Calculated properties

- Pt2NiMg in P4/mmm, No. 123: r2SCAN total DOS at the Fermi energy calculated with SOC 0.54 per eV per atom, cohesion energy calculated with SO coupling 4.59 eV atom⁻¹
- CuY3Te2 in C2/m, No. 12: r2SCAN+rVV10 total DOS at the Fermi energy calculated with SOC 0.78 per eV per atom
- SnGa3Y4 in Imm2, No. 44: r2SCAN total DOS at the Fermi energy calculated with SOC 0.59 per eV per atom
- BiCuBaSb in P4/nmm, No. 129: r2SCAN+rVV10 total DOS at the Fermi energy calculated with SOC 0.50 per eV per atom
- Al2Au12Ca5 in C2/m, No. 12: r2SCAN total DOS at the Fermi energy calculated with SOC 0.35 per eV per atom
- Ru2HfIn in Fm-3m: r2SCAN total DOS at the Fermi energy calculated with SOC 0.97 per eV per atom
- BiZrHf2 in P4/mmm, No. 123: r2SCAN total DOS at the Fermi energy calculated with SOC 0.95 per eV per atom
- AuY6Br10 in P-1, No. 2: r2SCAN+rVV10 total DOS at the Fermi energy calculated with SOC 0.32 per eV per atom
- Sn3Zn4Ba in P4/mmm, No. 123: r2SCAN total DOS at the Fermi energy calculated with SOC 0.27 per eV per atom
- Rh6WNb in P-6m2, No. 187: r2SCAN total DOS at the Fermi energy calculated with SOC 0.61 per eV per atom, cohesion energy calculated with SO coupling 6.11 eV atom⁻¹
- NiIr3Ga4 in I4/mmm: r2SCAN total DOS at the Fermi energy calculated with SOC 0.29 per eV per atom
- CsScAmSe5 in Cmcm: r2SCAN+rVV10 total DOS at the Fermi energy calculated with SOC 0.46 per eV per atom